{"compound": "Sr2Fe2O5", "space_group": "Fmmm", "method": "r2SCAN+U", "log-log slope of magnetic moment versus volume": 0.08, "bulk modulus (K) [GPa]": 120}
{"compound": "Sr5Au2Ga", "space_group": "I4/mcm", "method": "DFT (r2SCAN)", "log-log slope of magnetic moment versus volume": -1.39, "bulk modulus (K) [GPa]": 29.2}
{"compound": "rhombohedral Fe2LaSi", "space_group": "R-3m", "method": "DFT (r2SCAN)", "log-log slope of magnetic moment versus volume": 1.26, "bulk modulus (K) [GPa]": 90.9}
{"compound": "orthorhombic Pt2PdCuO6", "space_group": "Cmmm", "method": "DFT (r2SCAN)", "log-log slope of magnetic moment versus volume": -0.26, "bulk modulus (K) [GPa]": 214}